Computed values

compound & symmetry & functional & result \\
\hline
monoclinic CsNaSi₆As₆ & P2₁/m, No. 11 & DFT (r2SCAN) & cell volume V (28 atoms) 774.5 Å³ \\
orthorhombic Ba₃WO₅Cl₂ & Imm2, No. 44 & r2SCAN+rVV10 & cell volume V (Z = 2) 438.0 Å³ \\
monoclinic Cs₃NdO₃ & C2/m, No. 12 & r2SCAN+rVV10 & cell volume V (Z = 4) 766.6 Å³; volume per atom 27.38 Å³ \\
tetragonal Zr₄TiIn₅ & P4/mmm, No. 123 & DFT (r2SCAN) & cell volume V (10 atoms) 213.7 Å³ \\
cubic barium zirconium oxide & - & vdW-DF-cx & cell volume V 74.01 Å³; number of formula units Z 1 \\
orthorhombic Hf₃PO & Cmcm, No. 63 & SevenNet-l3i5 (machine-learned potential) & cell volume V (Z = 4) 315.9 Å³ \\
rhombohedral LuOCl (lutetium oxide chloride) & R3̄m, No. 166 & r2SCAN+rVV10 & cell volume V (hexagonal axes, Z = 6) 326.2 Å³; volume per atom 18.12 Å³ \\
Cs3AcU2Te6 & C2/m & r2SCAN+rVV10 & cell volume V 1028 Å³; number of atoms in the cell 24 \\
In3NAs2 & Imm2 & DFT-PBEsol & cell volume V 277.6 Å³; number of atoms in the cell 12 \\
tetragonal TiIrCoAl & P4mm, No. 99 & SevenNet-0 (machine-learned potential) & cell volume V 53.69 Å³; number of formula units Z 1 \\
YZr2N3 & P4/nmm & DFT (r2SCAN) & cell volume V 154.1 Å³; number of formula units Z 2 \\
tetragonal Rb₂AuTl & I4/mmm, No. 139 & DFT (r2SCAN) & cell volume V (Z = 2) 308.6 Å³ \\
trigonal Y₂Cu₂GeSn & P3m1, No. 156 & PET-OMAD-S (machine-learned potential) & cell volume V 117.0 Å³; number of atoms in the cell 6; volume per atom 19.50 Å³ \\
trigonal Hg₅Se₄Te & P3m1, No. 156 & SevenNet-l3i5 (machine-learned potential) & cell volume V (20 atoms) 643.1 Å³ \\
cubic Ti₈V₃CrIr₄ & Pm3̄m, No. 221 & MACE-MPA-0 (machine-learned potential) & cell volume V 232.5 Å³; number of formula units Z 1 \\
monoclinic Cu₂Al₂S₃Te & C2, No. 5 & DFT (LDA) & cell volume V 313.8 Å³; number of formula units Z 2; volume per atom 19.61 Å³ \\
Al4Sb3Te & I-42m & DFT (r2SCAN) & cell volume V 479.0 Å³; number of atoms in the cell 16 \\
ZrRh2 & Pnma & DFT (r2SCAN) & cell volume V (12 atoms) 193.0 Å³; volume per atom 16.08 Å³ \\
cubic Hg₄Se₃S & P4̄3m, No. 215 & DFT (LDA) & cell volume V (8 atoms) 218.5 Å³ \\
GeTeF6 & R-3 & DFT (LDA) & cell volume V (hexagonal axes) 459.1 Å³; number of formula units Z 3; volume per atom 19.13 Å³ \\
trigonal AgHgClBr & P3m1, No. 156 & PET-OMat-S (machine-learned potential) & cell volume V (Z = 1) 132.0 Å³; volume per atom 33.00 Å³ \\
YC2 & Fmmm & MS-PBEl & cell volume V (12 atoms) 169.1 Å³ \\
monoclinic In₂Al₂N₃P & Cm, No. 8 & DFT (LDA) & cell volume V 236.7 Å³; number of atoms in the cell 16 \\
orthorhombic Cu₂ZnSnS₄ (copper zinc tin sulphide) & Ama2, No. 40 & PET-MAD-S 1.6 (machine-learned potential) & cell volume V 639.4 Å³; number of formula units Z 4; volume per atom 19.98 Å³ \\